- NbSe5 in Cmcm: r2SCAN+rVV10 mean Bader charge on niobium atoms 1.61 e, mean Bader charge on selenium atoms -0.32 e
- V2Zn3O8 in P-1, no. 2, under 15 GPa: HSE06 hybrid DFT lowest optical phonon frequency at Γ (imaginary shown as negative) -68.19 1/cm
- Ca2Ba3Si2N6 in C2/c, no. 15: r2SCAN meta-GGA hull distance 0.0 meV atom⁻¹, energy of cohesion 4.95 eV atom⁻¹, density 4.69 g/cm^3
- Rh7Sc in Fm-3m, no. 225: r2SCAN meta-GGA mean atoms-in-molecules (AIM) basin volume for Sc 8.9 Å³, mean atoms-in-molecules (AIM) basin volume for Rh 14.9 Å³